## InP (P42/mnm)
DD-RSH-CAM results
computed min. direct gap: 1.393 eV
expt.: InP (zincblende, F-43m): band gap = 1.34 eV (300 K, direct)

## Ti-Nb-Cr-Mn compound TiNbCrMn (F-43m)
r²SCAN results
Ti 3d contribution to N(E<sub>F</sub>) in states per eV per Ti atom: 0.87
Nb 4d contribution to N(E<sub>F</sub>) in states per eV per Nb atom: 0.49
Cr 3d contribution to N(E<sub>F</sub>) in states per eV per Cr atom: 1.14
Mn 3d contribution to N(E<sub>F</sub>) in states per eV per Mn atom: 0.70

## ordered Na<sub>2.5</sub>Li<sub>1.5</sub>TiS<sub>4</sub> (C2/c)
r²SCAN results
conduction-band effective mass: 2.70 m_0

## Cs<sub>2</sub>GeCl<sub>6</sub> (caesium hexachlorogermanate) (Fm-3m), Ge interstitial
r²SCAN+rVV10 with HSE06 band edges results
remark: further charges may be stable
(+2/+4) charge transition level above the VBM: 1.83 eV
(+2/+4) charge transition level below the CBM: 1.64 eV
(0/+2) charge transition level above the VBM: 2.59 eV
(0/+2) charge transition level below the CBM: 0.88 eV